Within LDA, cubic ordered Na1.75Li0.25Se (space group P-43m) is found to have a maximum zone-centre phonon frequency ω_max of the modelled cell of 280.8 1/cm and an energy of mixing ΔE_mix (reference states: Li2Se and Na2Se, both in space group Fm-3m) of 16.38 meV atom⁻¹.
cubic Rb4Br3F (space group Pm-3m) was studied in revPBE, where its maximum zone-centre phonon frequency ω_max of the modelled cell equals 107.2 1/cm.
tetragonal PbGeTi2O6 (space group I4mm) was studied in MACE-MPA-0 (machine-learned potential), where its maximum zone-centre phonon frequency ω_max of the modelled cell equals 831.3 1/cm.
tetragonal SnIn3 (space group I4/mmm) was studied in PBE+D3(BJ), where its maximum zone-centre phonon frequency ω_max of the modelled cell equals 107.2 1/cm.
Within PBEsol, cubic ordered Ba0.875Sr0.125 (space group Fm-3m) is found to have a maximum zone-centre phonon frequency ω_max of the modelled cell of 88.59 1/cm, an enthalpy of mixing ΔH_mix with respect to pure Fm-3m strontium and Fm-3m barium of 3.202 meV atom⁻¹ and a Poisson's ratio (Voigt–Reuss–Hill average) of 0.287.
Within PBE, rhombohedral AlCrMnVO6 (space group R3) is found to have a maximum zone-centre phonon frequency ω_max of the modelled cell of 633.0 1/cm and a largest local spin magnetic moment μ_spin of 3.649 μ_B.
Within PBEsol, cubic Pb3Al (space group Pm-3m) is found to have a maximum zone-centre phonon frequency ω_max of the modelled cell of 102.6 1/cm.
Within PBE, B1 PbSe (remark: doubtful) is found to have a maximum zone-centre phonon frequency ω_max of the modelled cell of 82.16 1/cm.